Computed values

compound & space group & case & method & remark & result & experiment \\
\hline
monoclinic BaV$_3$O$_8$ & P2$_1$/m, No. 11 & - & PBEsol+U & - & frequency of the strongest IR mode 750 cm^-1; intensity of the strongest IR band 3712 km/mol; total intensity of the IR-active modes 14006 km/mol; maximum polar-mode LO frequency ω$_{LO}$ 1038 cm^-1 & - \\
zinc-blende SiC & - & complex of a phosphorus-on-silicon substitution and a boron-on-carbon substitution & DFT-HSE06 & - & complex binding energy (energy cost of separating the pair) for E$_F$ at the VBM 0.56 eV; complex binding energy (energy cost of separating the pair) for E$_F$ at midgap 1.21 eV; complex binding energy (energy cost of separating the pair) for E$_F$ at the CBM 1.21 eV; complex binding energy (energy cost of separating the pair) for neutral pair from neutral constituents 2.77 eV & - \\
trigonal SnGeAsP & P3m1, No. 156 & - & r2SCAN+rVV10 & - & modulus of rigidity 32.7 GPa; E 79.3 GPa; Poisson's ratio σ 0.21; calculated density 5.19 g/cc; inverse volume compressibility 43.2 GPa; universal anisotropy index A^U 1.0 & - \\
epsilon-Fe$_3$N & - & spin-parallel state & DFT-PBEsol & - & unit-cell edge length a 4.578 Å; c-axis lattice parameter 4.264 Å; calculated density 7.789 g/cc; average nearest-neighbor distance ⟨d$_{NN}$⟩ 1.877 Å & Fe3N (P6322): density 7.36 g/cm³; Fe3N (hexagonal, P6322): a = 2.7 Å (hcp iron subcell) \\
monoclinic MgPdAg & Cm, No. 8 & - & DFT-r2SCAN & - & ħω_p (intraband, unscreened) 6.52 eV; lowest principal unscreened plasma frequency 5.12 eV; quasi-static Q$_{LSPR}$ (−ε$_1$/ε$_2$) at 633 nm 0.94; solar absorptivity of the opaque material 28 %; visible light transmittance of a 10 nm film 38 %; spectral extent of optical hyperbolicity 0.00 eV & - \\
tetragonal La$_3$CuN$_3$ & P4/mmm, No. 123 & - & DFT-PBEsol & - & elastic constant C$_{33}$ 289.6 GPa; elastic constant C$_{44}$ 46.98 GPa; Voigt-Reuss-Hill Poisson ratio ν$_{VRH}$ 0.280; polycrystalline longitudinal sound velocity 5.406 km/s; aggregate shear-wave velocity V$_S$ 2.988 km/s; elastic Debye temperature θ$_D$ 383.7 K & - \\
orthorhombic ZrIrP & Pnma, No. 62 & - & DFT-r2SCAN & - & Ir–P nearest-neighbor distance 2.44 Å; Zr–P nearest-neighbor distance 2.70 Å & - \\
tetragonal CaPdAl$_5$ & P4/mmm, No. 123 & - & DFT-r2SCAN & - & resistivity–mean free path product along the worst axis 25.0 ×10⁻¹⁶ Ω m² & - \\
orthorhombic MgAsP & C222, No. 21 & - & DFT-PBEsol & - & V/N 22.4 Å³ per atom & - \\
trigonal silica(10$\bar{1}$0)/aluminum nitride (11$\bar{2}$0) interface & - & - & r2SCAN+rVV10 & - & minimum atom–atom distance between film and substrate 1.74 Å & - \\
hexagonal Kr & P6$_3$/mmc, No. 194 & - & rVV10 & - & V/N 42.0 Å³ per atom & - \\
tetragonal YCo$_2$Ga$_2$ & I4/mmm, No. 139 & - & DFT-r2SCAN & - & V/N 16.3 Å³ per atom & - \\
monoclinic Ca$_2$ScUO$_6$ & P2$_1$/c, No. 14 & - & r2SCAN+U shifted to the HSE06 gap & - & principal index of refraction at λ = 589 nm with vibration direction 19° from c 2.02; refractive index n$_b$ at 589 nm 2.03; n(589 nm) at 15° from the a axis 2.03 & - \\
Mn5Ga3 & Cmmm & - & DFT-r2SCAN & - & stiffness matrix element C$_{11}$ 94.5 GPa; stiffness matrix element C$_{12}$ 65.5 GPa; stiffness matrix element C$_{13}$ 60.8 GPa; stiffness matrix element C$_{22}$ 143 GPa; stiffness matrix element C$_{23}$ 37.7 GPa; stiffness matrix element C$_{33}$ 138 GPa & - \\
PbZrO4 & I41md & holes & r2SCAN + spin-orbit coupling & - & 600 K Seebeck coefficient when doped to 1e+18 carriers per cubic centimeter 670 μV/K; 600 K Seebeck coefficient when doped to 1e+19 carriers per cubic centimeter 472 μV/K; 600 K Seebeck coefficient when doped to 1e+20 carriers per cubic centimeter 278 μV/K; 600 K Seebeck coefficient when doped to 1e+21 carriers per cubic centimeter 112 μV/K & - \\
orthorhombic WPdPt & Imm2, No. 44 & - & DFT-r2SCAN & - & ΔH$_f$ -0.22 eV atom⁻¹ & - \\
PtHgF6 & R-3 & +0.8% uniaxial strain along [0001] & SevenNet-0 (machine-learned potential) & - & E$_{strained}$ − E$_{unstrained}$ 0.075 meV atom⁻¹; uniaxial stress (tension positive) 0.205 GPa & - \\
C7H5AgN4 & P21/c & - & r2SCAN+rVV10 & - & E$_{hull}$ 290 meV atom⁻¹; E$_{coh}$ 5.05 eV atom⁻¹; calculated density 2.44 g/cc & - \\
R-3m CdCN2(01-12) on P41212 SiO2(001) & - & - & r2SCAN+rVV10 & - & minimum atom–atom distance between film and substrate 1.74 Å; interfacial dipole -3.33 eV & - \\
tetragonal Pd$_{12}$In$_3$Ga & P4/mmm, No. 123 & - & DFT-r2SCAN & - & Pd–Ga nearest-neighbor distance 2.71 Å; first-neighbor distance r(Pd–Pd) 2.71 Å; Pd–In nearest-neighbor distance 2.82 Å & - \\
orthorhombic KAlSTe & I2$_1$2$_1$2$_1$, No. 24 & at the lattice parameters of AgAlSTe & DFT-r2SCAN & - & hole effective mass (harmonic mean over directions) 1.162 m0 & - \\
Ca3P4 & Fdd2 & - & DFT-r2SCAN & - & bulk modulus B$_0$ 53 GPa & - \\
trigonal MgCd$_3$S$_2$Te$_2$ & P3m1, No. 156 & - & MACE-MPA-0 (machine-learned potential) & - & elastic constant C$_{44}$ 12.57 GPa; Voigt-Reuss-Hill Poisson ratio ν$_{VRH}$ 0.345; polycrystalline longitudinal sound velocity 3.583 km/s; aggregate shear-wave velocity V$_S$ 1.744 km/s; elastic Debye temperature θ$_D$ 185.8 K & - \\
rhombohedral Sc$_4$Cu$_2$GaAl & R$\bar{3}$m, No. 166 & zinc-on-aluminum substitution, on 1 of 4 sublattice sites & r2SCAN+SOC & doubtful: it includes the strain energy of another functional's geometry & substitution energy E$_{sub}$ 0.20 eV & - \\